Computed values

C3H9Br3P2 (No. 14) by r2SCAN+rVV10 => modulus of elasticity in shear 5.5 GPa, Young modulus 14.2 GPa, Poisson's ratio ν 0.30, crystallographic density Dx 2.50 g cm⁻³, modulus of hydrostatic compression 11.4 GPa, universal anisotropic index 2.5